## NaAg3ZrSe4 (space group P-43m)
SCAN results
unit-cell volume (9 atoms): 247.2 Å³

## wurtzite lithium fluoride
r²SCAN results
volume of the unit cell: 39.36 Å³
number of atoms in the cell: 4

## Sr2AlTaO6 (space group P4/mmm)
GGA-PBEsol results
unit cell volume: 120.1 Å³
number of formula units Z: 1

## Tl12Ru12O41 (space group P3m1)
r²SCAN results
volume of the conventional unit cell (Z = 1): 803.4 Å³

## orthorhombic LaPtSb (space group Cmcm, No. 63)
r²SCAN results
volume of the conventional unit cell: 306.5 Å³
number of formula units Z: 4

## orthorhombic SnIF (space group Pnma, No. 62)
r2SCAN+rVV10 results
unit cell volume: 323.8 Å³
number of formula units Z: 4
volume per atom: 26.98 Å³

## trigonal Ti5NbCN5 (space group P3m1, No. 156)
GFN1-xTB (tight binding) results
unit cell volume (Z = 1): 104.1 Å³
volume per atom: 8.676 Å³

## monoclinic CeMgTcN3 (space group P2_1/m, No. 11)
r²SCAN results
unit cell volume (12 atoms): 145.1 Å³
volume per atom: 12.09 Å³

## tetragonal silicon ditelluride (SiTe2) (space group I-42d, No. 122)
GGA-PBEsol results
unit cell volume (Z = 4): 388.4 Å³

## triclinic SrSbS4 (space group P-1, No. 2)
r²SCAN results
volume of the unit cell (Z = 2): 311.3 Å³

## greigite (iron(II,III) sulfide)
r²SCAN results
unit cell volume (56 atoms): 968.8 Å³

## tetragonal PbTiO3 (space group P4mm)
GGA-PBEsol results
unit cell volume (Z = 1): 63.50 Å³

## cubic manganese (Mn) (space group Im-3m, No. 229)
CHGNet 0.3.0 (machine-learned potential) results
volume of the unit cell (2 atoms): 21.89 Å³
volume per atom: 10.94 Å³

## orthorhombic Ba4Y2Cu5PdO14 (space group Pmmm, No. 47)
r2SCAN+U results
unit cell volume: 351.8 Å³
number of atoms in the cell: 26

## tetragonal ordered LaGa0.5Al0.5O3 (space group I4/m, No. 87)
MACE-MPA-0 (machine-learned potential) results
unit cell volume (20 atoms): 232.2 Å³

## rhombohedral Sc2InGaO6 (space group R3, No. 146)
GGA-PBEsol results
cell volume V (hexagonal axes): 341.5 Å³
number of formula units Z: 3

## orthorhombic Cu5Hg2Al (space group Fmmm, No. 69)
LDA+SOC results
conventional cell volume (32 atoms): 426.6 Å³

## Th3P4-type La3Te4
revPBE+D3 results
unit cell volume (Z = 4): 857.1 Å³
volume per atom: 30.61 Å³

## orthorhombic MgHgBeS3 (space group Imm2, No. 44)
GGA-PBEsol results
volume of the unit cell: 242.9 Å³
number of atoms in the cell: 12

## hexagonal CsNiI3 (space group P6_3/mmc, No. 194)
HSE results
remark: not the ground state
unit-cell volume (10 atoms): 398.6 Å³

## tetragonal Sr4BiTe2Br (space group I4/mmm, No. 139)
r2SCAN+rVV10 results
cell volume: 588.5 Å³
number of atoms in the cell: 16
volume per atom: 36.78 Å³

## tetragonal HfLi (space group P4/nmm, No. 129)
r²SCAN results
unit cell volume: 84.95 Å³
number of formula units Z: 2

## Li4Mg4Sn3 (space group P-3m1)
r²SCAN results
volume of the conventional unit cell: 224.5 Å³
number of formula units Z: 1

## tetragonal Y6Cu2Zn3Ag (space group I4mm, No. 107)
PET-OMAD-S (machine-learned potential) results
cell volume V (24 atoms): 515.0 Å³
volume per atom: 21.46 Å³

## hexagonal ordered AlSe0.5S0.5 (space group P-6m2, No. 187)
LDA results
cell volume: 178.3 Å³
number of atoms in the cell: 8

## LaYO3 (space group Cm)
MACE-MPA-0 (machine-learned potential) results
volume of the conventional unit cell (Z = 6): 465.0 Å³
volume per atom: 15.50 Å³

## ZrRh2Au (space group P4/mmm)
GGA-PBEsol results
unit cell volume: 62.56 Å³
number of atoms in the cell: 4

## HgCd2 (space group I4/mmm)
r2SCAN+rVV10 results
volume of the unit cell (Z = 2): 132.5 Å³
volume per atom: 22.08 Å³

## Ga3AlN2SbP (space group Cm)
r2SCAN-L results
unit cell volume: 271.1 Å³
number of atoms in the cell: 16

## NiSn (space group P6/mmm)
r²SCAN results
volume of the unit cell: 102.3 Å³
number of atoms in the cell: 6

## orthorhombic MgCd2S3 (space group Cmc2_1, No. 36)
GGA-PBEsol results
volume of the conventional unit cell (24 atoms): 574.7 Å³
volume per atom: 23.95 Å³

## tetragonal CsClF (space group I4/mmm, No. 139)
HSE results
unit cell volume (12 atoms): 356.0 Å³
volume per atom: 29.66 Å³